Computed values

tellurium trioxide (P321, #150) by derived from HSE06 and from an estimate of the branch point (r²SCAN+rVV10) → E<sub>BP</sub> − E<sub>CBM</sub> (shifted) 1.320 eV